Simulation summary

Ho1 Ni1 Si1 in Pnma was studied in r2SCAN, where its modulus of rigidity (G) equals 68 GPa and its Young's modulus equals 172 GPa.